DFT results

With r²SCAN+rVV10, we obtain for WOCl4 [I4] an energy offset between the first and second valence bands of 0.12 eV.
Calculations on IPbSeTl [R3m] with r²SCAN+rVV10 yield an energy offset between the first and second valence bands of 1.41 eV.